First-principles data

Calculations on IrPdLiF6 (P-31c) with r2SCAN yield a mean electron effective mass of 45.00 m_e.
Calculations on NbAu4 (I4/mmm) with r2SCAN yield an absorption of a small sphere in water (400 to 700 nm) of 18 μm²/μm³ and an absorption of a small sphere in water (700 to 1350 nm) of 3.6 μm²/μm³.